When monoclinic PbGe5Br12 (C2/m, no. 12) is calculated with r²SCAN+rVV10, the ΔE_hull is 25 meV/atom, the atomisation energy per atom is 2.91 eV per atom, the density is 4.69 g/cc and the formation energy with SOC is -0.602 eV per atom.

We ran r²SCAN+rVV10 on orthorhombic K4EuP2S8 (Ibam, no. 72) and found that its ΔE_hull is 0.0 meV/atom, its atomisation energy per atom is 3.79 eV per atom and its density is 2.74 g/cc.

When tetragonal RbCuC2 (P4/mmm, no. 123) is calculated with r²SCAN, the ΔE_hull is 271 meV/atom, the atomisation energy per atom is 4.73 eV per atom and the density is 2.89 g/cc.

When Ra2NdCu2NbO8 (P4/mmm) is calculated with r²SCAN (remark: 4f levels left out), the ΔE_hull is 3 meV/atom, the density is 8.03 g/cc, the M_tot (excl. 4f) is 0.00 μB per formula unit and the formation energy with SOC is -2.521 eV per atom.

When orthorhombic Cs2Se5 (P2_12_12_1, no. 19) is calculated with r²SCAN+rVV10, the ΔE_hull is 0.0 meV/atom, the atomisation energy per atom is 2.90 eV per atom and the density is 4.52 g/cc.

We ran r²SCAN+rVV10 on monoclinic Cs2GeH4 (P2_1/m, no. 11) and found that its ΔE_hull is 74 meV/atom, its atomisation energy per atom is 2.31 eV per atom and its density is 2.90 g/cc.

When monoclinic C11H18BNO5 (P2_1, no. 4) is calculated with r²SCAN+rVV10, the ΔE_hull is 129 meV/atom, the atomisation energy per atom is 4.71 eV per atom and the density is 1.40 g/cc.

When MgZnO2 (R-3m) is calculated with r²SCAN, the ΔE_hull is 50 meV/atom, the atomisation energy per atom is 4.47 eV per atom and the density is 5.31 g/cc.

We ran r²SCAN+rVV10 on tetragonal Cs2TlIF2 (P4/mmm, no. 123) and found that its ΔE_hull is 44 meV/atom, its atomisation energy per atom is 3.35 eV per atom, its density is 5.38 g/cc and its formation energy with SOC is -2.129 eV per atom.

We ran r²SCAN+rVV10 on monoclinic K3GdAt6 (C2, no. 5) and found that its ΔE_hull is 39 meV/atom, its density is 5.20 g/cc and its formation energy with SOC is -1.262 eV per atom.

When triclinic ordered Ge0.3125Si0.6875 (P1, no. 1) is calculated with r²SCAN, the ΔE_hull is 7 meV/atom, the atomisation energy per atom is 4.41 eV per atom and the density is 3.34 g/cc.

We ran r²SCAN on orthorhombic CsOsWO6 (Imma, no. 74) and found that its ΔE_hull is 0.0 meV/atom, its atomisation energy per atom is 5.67 eV per atom, its density is 7.40 g/cc and its formation energy with SOC is -1.910 eV per atom.